Simulation summary

Formula, Symmetry, Case, Method, Result
Sr2GaTaO6, "I4/m, tetragonal", p-type transport, r²SCAN + spin-orbit coupling, S at carrier concentration 1e+18 cm⁻³ and T = 300 K 724 uV/K; S at carrier concentration 1e+19 cm⁻³ and T = 300 K 525 uV/K; S at carrier concentration 1e+20 cm⁻³ and T = 300 K 328 uV/K; S at carrier concentration 1e+21 cm⁻³ and T = 300 K 142 uV/K
Hg2CdO2(SO4), "P-1, triclinic", p-type transport, r²SCAN + spin-orbit coupling, S at carrier concentration 1e+18 cm⁻³ and T = 300 K 595 uV/K; S at carrier concentration 1e+19 cm⁻³ and T = 300 K 398 uV/K; S at carrier concentration 1e+20 cm⁻³ and T = 300 K 207 uV/K; S at carrier concentration 1e+21 cm⁻³ and T = 300 K 59 uV/K
grossite (CaAl4O7), -, n-type carriers, r²SCAN + spin-orbit coupling, S at carrier concentration 1e+18 cm⁻³ and T = 300 K -393 uV/K; S at carrier concentration 1e+19 cm⁻³ and T = 300 K -203 uV/K; S at carrier concentration 1e+20 cm⁻³ and T = 300 K -63 uV/K